{"compound": "AgLu₂Si₃", "space_group": "Imm2", "method": "LDA", "volume per atom [Å³/atom]": 18}
{"compound": "AgLi₂AsI₆", "space_group": "R3̄", "system": "P = 6 GPa", "method": "PBEsol", "volume per atom [Å³/atom]": 26}
{"compound": "GaInTe₂I₂", "space_group": "P1", "method": "optPBE-vdW", "volume per atom [Å³/atom]": 40}
{"compound": "Zn₆Sc₂Ca", "space_group": "P6/mmm", "method": "r2SCAN", "volume per atom [Å³/atom]": 18}
{"compound": "LiAg2RhBr6", "space_group": "R3", "method": "r²SCAN+rVV10", "volume per atom [Å³/atom]": 25}
{"compound": "AuCu₂La₈", "space_group": "C2/m", "method": "r2SCAN", "volume per atom [Å³/atom]": 30}
{"compound": "Sn₂InAuNi₈", "space_group": "P3m1", "method": "SevenNet-l3i5 (machine-learned potential)", "volume per atom [Å³/atom]": 14}
{"compound": "La2Ir3Pb5", "space_group": "Ibam", "method": "r2SCAN", "volume per atom [Å³/atom]": 25}